Computed values

NiO2F2 (space group P-1), at the lattice parameters of PdO2F2 by TASK => largest spin moment on one atom 1.428 μB
MgGaBSe2STe (space group P1) by HSE => density 4.187 g/cm³, mean distance to the nearest neighbour 2.145 Å, lattice constant a 5.789 Å, lattice constant b 6.044 Å, lattice constant c 6.229 Å, mean distance from the B site to its 4 nearest neighbours 2.081 Å
Hf3FeGa3Ge2 (hafnium iron gallium germanide) (space group P-62m) by r²SCAN => energy of formation -0.40 eV/atom
film of largely disordered IrMg on Al2O3, with 7 O/nm² at the interface by r2SCAN with HSE06 band edges (remark: a learned potential made the glass; doubtful) => hole barrier 4.265 eV
Sc-Pd-Au compound ScPd14Au (space group P4/mmm), V_Pd^{0} defect (site 2 of 5), 32 atoms/cell by BEEF-vdW => density of states within about 0.4 eV of the Fermi level 1.282 states/eV per atom
LaRh6Sb4 (space group P-6m2) by r²SCAN => electrons per atom (filled shells, Sb 5s) 1.5, band centre from the Fermi level (filled shells, Sb 5s) -10.59 eV, electrons per atom (filled shells, Sb 5p) 3.2, band centre from the Fermi level (filled shells, Sb 5p) -4.50 eV
Sr-Au-Zn-Ga compound SrAu2ZnGa (space group I-4m2) by TM => computed band gap 0.00 eV
LiNd4AgO8 (lithium neodymium silver oxide) (space group Cmmm) by r²SCAN (remark: 4f levels left out) => energy above hull 0.0 meV/atom, density 6.96 g/cm³
InHf4N3 (space group P63/mmc) by r²SCAN => colour CIELAB (L*) 83, colour CIELAB (a*) -3, colour CIELAB (b*) 1, colour CIELAB (C*) 3
ordered Mg0.2Zn0.8Pt3 (space group P4/mmm) by r²SCAN => mean interband ε2 from 800 to 2500 nm 36
Ca2Au5Zn5 (space group Pmmm) by r²SCAN => net moment 0.00 μB/atom
Sr2HfS4 (space group Pbam) by r2SCAN and r2SCAN+rVV10 => electronic permittivity 5.44, ionic permittivity 34.2, refractive index 2.33, birefringence 0.196, reflectance below the gap 0.160, electronic polarisability 24.6 Å³ per formula unit
CaTi2IrO8 (calcium titanium iridium oxide) (space group Cmmm) by r²SCAN => field gradient Vzz (Ca) 2.92 ×10²¹ V/m², field gradient's asymmetry (Ca) 0.98, quadrupole coupling size (Ca) 2.88 MHz, highest NQR line (Ca) 0.554 MHz, field gradient Vzz (Ti) 4.08 ×10²¹ V/m², field gradient's asymmetry (Ti) 0.92
C24H20N2O10 (space group P1) by r2SCAN+rVV10 => mean Bader basin volume (C) 9.2 Å³, mean Bader basin volume (H) 4.8 Å³, mean Bader basin volume (O) 17.1 Å³, mean Bader basin volume (N) 12.9 Å³
Ac-U-Ru compound AcURu2 (space group R-3m) by r²SCAN => unscreened plasma energy of free electrons 2.64 eV, least unscreened plasma energy over polarisations 1.87 eV, lowest plasmon 13.58 eV, sunlight absorbed by an opaque piece 44 %, daylight through a 10 nm film 16 %, width of hyperbolic range 0.00 eV
Ba2AlSbAs (space group P2_1/m) by r2SCAN+rVV10 => states at Fermi level with spin-orbit coupling 0.36 per eV per atom
Ta-Nb compound Ta7Nb5 (space group Immm) by r²SCAN => volume 18.1 Å³/atom
Pd-Zn compound PdZn3 (space group I4/mmm) by r²SCAN => shear modulus 39.0 GPa, Young's modulus 106 GPa, Poisson ratio 0.37, density 9.07 g/cm³, hydrostatic bulk modulus 132 GPa, universal anisotropy index 3.0
U-Fe-Sn compound U2Fe2Sn (space group P4/mbm), (100) facet, 10.8 Å thick film by r²SCAN => density of states within about 0.2 eV of the Fermi level 1.295 states/eV per atom
CsRbAuSb (cesium rubidium gold antimonide) (space group P2_1/m) by SevenNet-0+D3(BJ) (machine-learned potential) (remark: doubtful: it relaxed to a cell whose proportions differ from the given one's by over 8%) => lowest optical phonon at the zone centre (negative if imaginary) 21.06 cm⁻¹
Zn2SnSe4 (zinc tin selenide) (space group I-42m) by r2SCAN+rVV10 => density 5.32 g/cm³, energy above competing phases 25 meV/atom, cohesive energy 3.16 eV/atom
CaLa2CoO6 (calcium lanthanum cobalt oxide) (space group R-3) by HSE => computed band gap 3.03 eV
DyScRu4Si2C2 (space group Amm2) by GGA-PBEsol (remark: 4f moments left out) => net moment 0.00 μB/atom
Sc2GeTe4 (space group C2/m) by r2SCAN+rVV10 => shear modulus 29 GPa, Young's modulus 69 GPa